* TiSnO4 [Cm]: DFT-r2SCAN (remark: signs depend on the cell's orientation) piezoelectric modulus e11 -0.82 C/m2, piezoelectric modulus e12 0.31 C/m2, piezoelectric modulus e13 -0.27 C/m2, piezoelectric modulus e15 0.36 C/m2, piezoelectric modulus e24 -0.10 C/m2, piezoelectric modulus e26 -0.28 C/m2
* ZrZnIn [C2/m]: DFT-r2SCAN Vzz at the Zr nucleus -4.09 ×10²¹ V/m², Zr-site field-gradient asymmetry parameter 0.16, absolute value of the nuclear quadrupole coupling constant of zirconium 17.4 MHz, position of the highest-frequency peak in the zirconium NQR spectrum 5.20 MHz, Vzz at the Zn nucleus 3.31 ×10²¹ V/m², Zn-site field-gradient asymmetry parameter 0.78
* Cs2U3RuO12 [R-3m]: DFT-r2SCAN magnetization M 0.00 μB/atom
* Zr3VCN3 [P4/mmm], using the Zr3HfCN3 cell parameters: DFT-HSE06 magnetization M 0.33 μB/atom
* Th5Be4Ga2Ge2Si3 [P3m1], (0001) slab: DFT-r2SCAN (remark: on the second side of (0001), next to Ga) dissociative adsorption barrier of gas-phase H2 (r2SCAN) 0.81 eV, r2SCAN energy of H2 fragments coadsorbed on neighboring sites -0.29 eV, r2SCAN transition-state energy for H2 dissociation 0.81 eV
* Cu2O2(SeO4) [C2]: r²SCAN+rVV10 (remark: the magnetic order is undecided) max. atomic moment 0.08 μ_B, saturation magnetisation μ_0M_s 0.04 T, absolute value of the spin polarization at EF 55 %, FM stabilisation energy against the most favourable competing order 1 meV per magnetic atom
* Cu2InSe2S [C2/m]: DFT-HSE06 calculated energy gap 0.27 eV
* Ag2TeSe2S [Cc]: r²SCAN+rVV10 avg. Bader charge (Ag) 0.40 e, avg. Bader charge (Te) 0.93 e, avg. Bader charge (Se) -0.52 e, avg. Bader charge (S) -0.69 e